Computed values

AsNO (I212121, orthorhombic), lattice parameters set to PNO values | DFT (LDA) | electron effective mass 0.38 mₑ